Calculated properties

| Compound | Space group | Method | Result |
|---|---|---|---|
| tetragonal LaMg2Ge2 | P4/mmm, no. 123 | DFT (r2SCAN) | volume of the unit cell (5 atoms) 112.2 Å³; volume per atom 22.45 Å³ |
| orthorhombic Ca2SnS3O | Pmc21, no. 26 | MACE-MPA-0 (machine-learned potential) | volume of the unit cell (Z = 2) 296.7 Å³ |
| tetragonal BeZn3Te4 | P-4m2, no. 115 | PET-OMAD-S (machine-learned potential) | volume of the unit cell (8 atoms) 211.8 Å³ |
| cubic ordered Cs0.5Rb0.5VN2 | F-43m, no. 216 | vdW-DF-cx | volume of the unit cell (32 atoms) 570.6 Å³; volume per atom 17.83 Å³ |